Crystal; Symmetry; Method; Result
SrV₄O₈; No. 12; r2SCAN; "magnetisation 0.40 T; spin polarisation at Fermi level 100 %"
Rb₃UPu₂Te₆; No. 12; r2SCAN+rVV10; magnetisation 0.33 T
MoFeCoNi; No. 119; r2SCAN; "magnetisation 0.72 T; spin polarisation at Fermi level 13 %"
RbNaTcF6; P-31c; r2SCAN; magnetisation 0.21 T
NpSnCl₆; No. 148; r2SCAN+rVV10; magnetisation 0.15 T
Sr₂LaY; No. 99; r2SCAN; "magnetisation 0.039 T; spin polarisation at Fermi level -42 %"
Cr₃GaC; No. 221; r2SCAN; "magnetisation 1.39 T; spin polarisation at Fermi level -1 %"
Mo₃S₃I; No. 148; r2SCAN; "magnetisation 0.059 T; spin polarisation at Fermi level -28 %"
FeNb4Se8; P63/mmc; r2SCAN; "magnetisation 0.14 T; spin polarisation at Fermi level -4 %"
VCo2Pt2; Cmcm; r2SCAN; "magnetisation 0.40 T; spin polarisation at Fermi level -50 %"
Cu₆MgOF₁₁; No. 1; r2SCAN; "magnetisation 0.25 T; spin polarisation at Fermi level -100 %"
Cs₂TlCeF₆; No. 225; r2SCAN+U; magnetisation 0.048 T
Fe₇Ir; No. 229; r2SCAN; "magnetisation 2.38 T; spin polarisation at Fermi level -66 %"
Cu(SeO₂)₂(AsF₆)₂; No. 5; r2SCAN; magnetisation 0.039 T
Cr₃Co₃B₈; No. 25; r2SCAN; "magnetisation 0.039 T; spin polarisation at Fermi level -12 %"
Sc₅Bi₂; No. 63; r2SCAN; "magnetisation 0.046 T; spin polarisation at Fermi level 13 %"